Within DFT (r2SCAN), monoclinic RaBa2SrCe4As8 (space group C2/m, No. 12) is found to have a cell volume (Z = 2) of 990.4 Å³.
monoclinic TlMnF4·H2O (space group C2/c, No. 15) was studied in r2SCAN+U, where its cell volume equals 910.1 Å³, its number of atoms in the cell equals 72 and its volume per atom equals 12.64 Å³.
Within revPBE, eta-Ti4Ni2O is found to have a cell volume of 1482 Å³, a number of atoms in the cell of 112 and a volume per atom of 13.23 Å³.
Within DFT (r2SCAN), tetragonal RhCuAl2 (space group P4/mmm, No. 123) is found to have a cell volume of 52.36 Å³ and a number of formula units Z of 1.